When hexagonal Zr₃CoNiPdAl₃(101̄0) in P6̄ (NiAl-terminated, with Zr beneath) is calculated with r2SCAN meta-GGA, the work function is 4.26 eV.